First-principles data

We ran DFT-r2SCAN on Hg2GeO4 [Fddd] and found that its mean atoms-in-molecules (AIM) charge on Hg is 1.10 e, its mean atoms-in-molecules (AIM) charge on Ge is 2.44 e and its mean atoms-in-molecules (AIM) charge on O is -1.16 e.

When monoclinic Na4KH5 [C2/m] is calculated with DFT-r2SCAN, the hole eff. mass (10° from c) is 2.1 m_0, the hole effective mass along the b axis is 2.6 m_0 and the valence-band hole effective mass at an angle of 10° to the reciprocal axis a* is 4.0 m_0.

When orthorhombic SnAuY2 [Amm2] is calculated with DFT-r2SCAN, the density of states at the Fermi level is 0.35 per eV per atom.

When rhombohedral Ag4Te3S8 [R-3m] is calculated with DFT-r2SCAN, the formation energy per atom is 0.05 eV per atom.

We ran HSE06+SOC on electrons in NH4CsF2 [Pnma] and found that its highest power factor normalised by the relaxation time at 300 K is 2.9 ×10¹⁰ W/(m K² s), its highest power factor normalised by the relaxation time at 600 K is 8.5 ×10¹⁰ W/(m K² s) and its highest power factor normalised by the relaxation time at 900 K is 15 ×10¹⁰ W/(m K² s).

When trigonal Ga2TeSe [P-3m1] (ordering with P-3m1 symmetry, 17% of pairs unlike) is calculated with rev-vdW-DF2, the ΔE relative to the P63mc configuration is 0.125 meV/atom.

When MgRuAl4 [Pmma] is calculated with DFT-r2SCAN, the elastic constant C11 is 233 GPa, the elastic constant C12 is 58.4 GPa, the elastic constant C13 is 53.9 GPa, the elastic constant C22 is 128 GPa, the elastic constant C23 is 64.4 GPa and the elastic constant C33 is 205 GPa.

When p-type conduction in orthorhombic Ca3SrTe4 [Cmmm] is calculated with r2SCAN+SOC, the thermopower S with 1e+18 carriers/cm³ at 900 K is 601 uV/K, the thermopower S with 1e+19 carriers/cm³ at 900 K is 403 uV/K, the thermopower S with 1e+20 carriers/cm³ at 900 K is 214 uV/K and the thermopower S with 1e+21 carriers/cm³ at 900 K is 73 uV/K.

We ran WC on monoclinic In6N2AsPSb2 [Cm] (remark: doubtful: it includes the strain energy of another functional's geometry) and found that its enthalpy of mixing ΔH_mix from the P3m1 end members In3NAsSb and In3NPSb is 0.187 meV/atom.

When Na2PbUBr8 [P2/m] is calculated with DFT-HSE06, the calculated E_gap is 2.25 eV.

We ran r2SCAN+rVV10 on cubic Pd3Sn(100) on a β-BaB2O4(11-20) substrate and found that its shortest nearest-neighbour distance across the interface is 2.15 Å and its interface dipole barrier is 2.09 eV.

We ran r2SCAN+rVV10 on GeTeSe [Immm] and found that its principal component of the electric field gradient at the selenium site is -39.4 ×10²¹ V/m² and its EFG asymmetry parameter η at the Se site is 0.39.

We ran DFT-r2SCAN on rhombohedral La2TeF4 [R-3m] (calculated at 300 K) and found that its intragrain lattice thermal conductivity along a for a grain size of 100 nm is 2.4 W/mK, its intragrain lattice thermal conductivity along b for a grain size of 100 nm is 2.4 W/mK and its lattice thermal conductivity κL of an individual 100 nm crystallite along the c axis is 1.8 W/mK.

When a vacancy of Ga next to a vacancy of O in InGaZnO4 [P2/m] (an ordered alloy) is calculated with DFT-HSE06 (remark: v_Ga can rearrange into a lower defect), the E_bind ((V_{Ga}–V_{O})^{-} formed from V_{Ga}^{3-} + V_{O}^{2+}, energy cost of separating the pair) is 3.10 eV.

We ran HSE06+SOC on defect chalcopyrite Al2HgTe4 and found that its undoped electrical conductivity over relaxation time along the a axis at 900 K is 0.00021 ×10¹⁸ per Ω m s and its intrinsic electrical conductivity in the c direction divided by the relaxation time at 900 K is 0.00013 ×10¹⁸ per Ω m s.

When TaNi2Ga on diamond(001) is calculated with DFT-r2SCAN, the interfacial energy σ is 4.37 J/m².

We ran DFT-r2SCAN on Dy2Ir3Ge5 [Ibam] and found that its V/N is 17.9 Å^3/atom.

We ran r2SCAN with HSE06 band edges on V_{Si} in garnet-type In2Ca3Si3O12 (at the chemical potential limit most favorable to the defect) (remark: further charges may be stable) and found that its defect formation energy at the valence band maximum (q = +3) is 1.78 eV, its defect formation energy at the valence band maximum (q = +2) is 2.31 eV, its defect formation energy at the valence band maximum (q = +1) is 4.00 eV, its defect formation energy at the valence band maximum (q = 0) is 6.31 eV and its defect formation energy at the valence band maximum (q = -1) is 9.32 eV.

When hexagonal Ga3FeSr2 [P63/mmc] is calculated with r2SCAN+SOC, the magnetocrystalline anisotropy coefficient is -0.32 MJ/m³ and the magnetic anisotropy ΔE is -0.27 meV per magnetic atom.

We ran DFT-r2SCAN on tetragonal potassium germanide (KGe) [I41/acd] and found that its elastic constant C11 is 29.7 GPa, its elastic constant C12 is 10.7 GPa, its elastic constant C13 is 11.3 GPa, its elastic constant C33 is 33.7 GPa, its elastic constant C44 is 11.8 GPa and its elastic constant C66 is 11.6 GPa.

We ran BEEF-vdW on trigonal Zn2AgPd2Ca [P-3m1] and found that its lowest optical phonon frequency at Γ (imaginary shown as negative) is 52.68 1/cm.

We ran DFT-r2SCAN on tetragonal GaPd4La2Sb3 [P-4m2] and found that its occupation n_5d per La atom is 2.1, its mean energy of the filled lanthanum 5d states measured from the Fermi level is -2.38 eV, its occupation n_4f per La atom is 0.2, its mean energy of the filled lanthanum 4f states measured from the Fermi level is -1.73 eV, its occupation n_4d per Pd atom is 9.3 and its mean energy of the filled palladium 4d states measured from the Fermi level is -3.49 eV.

We ran r2SCAN+U on Zr2TiO3 [P-62m] and found that its V/N is 12.2 Å^3/atom.

When a tetragonal Cu7Ag3(110) slab [P4/mmm] (4.0 Å slab) is calculated with r2SCAN+rVV10 (remark: doubtful), the near-Fermi-level density of states (DOS, window half-width ≈ 0.2 eV) is 0.262 states/eV per atom.